{"compound": "Lu5Pt3", "space_group": "P63/mcm", "method": "DFT (r2SCAN)", "volume of the unit cell [Å³]": 352.8, "number of atoms in the cell": 16}
{"compound": "ZnThN2", "space_group": "R-3m", "method": "HSE06+D3", "volume of the unit cell (hexagonal axes) [Å³]": 212.9, "number of atoms in the cell": 12, "volume per atom [Å³]": 17.74}
{"compound": "KCoIO6", "space_group": "Ama2", "method": "r²SCAN+U", "volume of the unit cell (Z = 4) [Å³]": 519.5}
{"compound": "Al₆As₂PSb₃", "space_group": "Cm", "method": "SevenNet-l3i5 (machine-learned potential)", "volume of the unit cell (24 atoms) [Å³]": 635.2}
{"compound": "FeInSn₂O₆", "space_group": "R3", "method": "DFT (r2SCAN)", "volume of the unit cell (hexagonal axes, Z = 3) [Å³]": 374.4}
{"compound": "Ni₂SnO₄", "space_group": "Fd-3m", "method": "TM", "remark": "doubtful: the cell isn't fully relaxed", "volume of the unit cell [Å³]": 621.5, "number of atoms in the cell": 56, "volume per atom [Å³]": 11.10}
{"compound": "ZrTe₂ (zirconium ditelluride)", "space_group": "C2/m", "method": "DFT (r2SCAN)", "volume of the unit cell [Å³]": 327.0, "number of formula units Z": 4}
{"compound": "ZnCdSe₂", "space_group": "Cm", "method": "Stillinger-Weber (force field)", "volume of the unit cell [Å³]": 401.7, "number of formula units Z": 4}
{"compound": "Rb₄TlNp₃Se₈", "space_group": "R-3m", "method": "r²SCAN+rVV10", "volume of the unit cell (hexagonal axes, Z = 3) [Å³]": 1535}
{"compound": "GeTeSe", "space_group": "P-3m1", "method": "r²SCAN+rVV10", "volume of the unit cell (12 atoms) [Å³]": 307.8}
{"compound": "Zn₂Cd₂SeS₃", "space_group": "P1", "method": "DFT (PBEsol)", "volume of the unit cell [Å³]": 174.4, "number of formula units Z": 1, "volume per atom [Å³]": 21.80}
{"compound": "Mg2RhIn3", "space_group": "P63/mmc", "method": "DFT (r2SCAN)", "volume of the unit cell (12 atoms) [Å³]": 252.4}
{"compound": "CoCu₃", "space_group": "C2/m", "method": "DFT (PBEsol)", "volume of the unit cell [Å³]": 88.70, "number of formula units Z": 2}
{"compound": "TiSiAs2O", "space_group": "Cm", "method": "DFT (PBE)", "volume of the unit cell [Å³]": 179.0, "number of atoms in the cell": 10}
{"compound": "NaMgPb", "space_group": "P4/nmm", "method": "DFT (r2SCAN)", "volume of the unit cell (6 atoms) [Å³]": 167.3, "volume per atom [Å³]": 27.89}
{"compound": "Th₂Ni₂Pd", "space_group": "P4/mbm", "method": "DFT (r2SCAN)", "volume of the unit cell (Z = 2) [Å³]": 198.4}
{"compound": "Ba₄O₃", "space_group": "P-43m", "method": "MACE-MPA-0 (machine-learned potential)", "volume of the unit cell [Å³]": 229.9, "number of formula units Z": 1, "volume per atom [Å³]": 32.84}
{"compound": "Ba₂ScInSe₅", "space_group": "Cmc2₁", "method": "r²SCAN+rVV10", "volume of the unit cell [Å³]": 1033, "number of formula units Z": 4}
{"compound": "La₈Co₃Ag₂", "space_group": "P2/m", "method": "DFT (r2SCAN)", "volume of the unit cell (13 atoms) [Å³]": 389.3}
{"compound": "ordered W₀.₅Mo₀.₅Se₂", "space_group": "P-6m2", "method": "PBE+D3(BJ)", "volume of the unit cell [Å³]": 118.8, "number of atoms in the cell": 6, "volume per atom [Å³]": 19.80}
{"compound": "Fe₃SnO₅F₃", "space_group": "Pm", "method": "r²SCAN+U", "volume of the unit cell (Z = 1) [Å³]": 135.7, "volume per atom [Å³]": 11.31}
{"compound": "CsSb₂Se₆", "space_group": "Fd-3m", "method": "DFT (PBE)", "volume of the unit cell [Å³]": 2510, "number of formula units Z": 8}
{"compound": "HfVCN", "space_group": "Pmn2₁", "method": "PET-MAD-S 1.6 (machine-learned potential)", "volume of the unit cell [Å³]": 87.54, "number of atoms in the cell": 8, "volume per atom [Å³]": 10.94}
{"compound": "In2B2AlP5", "space_group": "R3m", "method": "DFT (PBEsol)", "volume of the unit cell (hexagonal axes) [Å³]": 556.7, "number of atoms in the cell": 30}